Pt2Ti9N8 in R-3m was studied in r2SCAN, harmonic, at constant volume, where its CV(298 K) from r2SCAN harmonic phonons equals 361 J/(mol K). Within r2SCAN, harmonic, at constant volume, NbTcSi in P-62m is found to have a CV(298 K) from r2SCAN harmonic phonons of 65.7 J/(mol K).